r2SCAN meta-GGA run on mercury aluminum sulfide (HgAl2S4) in I-4, 300 K finished: κ_L,a = 2.8 W/m-K, lattice thermal conductivity κ_l in the b direction = 2.8 W/m-K, c-axis lattice thermal conductivity = 2.8 W/m-K
r2SCAN meta-GGA run on Mn2Pd3 in I4/mmm finished: slope of ln(magnetic moment) vs. ln(volume) = 0.39, bulk modulus under hydrostatic loading = 146 GPa
SCAN+rVV10 run on C3H8ClNO4 in P2_1/c, under 4 GPa (remark: doubtful) finished: harmonic average of the effective mass of holes over crystal directions = 3.222 mₑ
r2SCAN+rVV10 run on NaAg3HfSe4 in P-43m finished: computed bandgap = 1.51 eV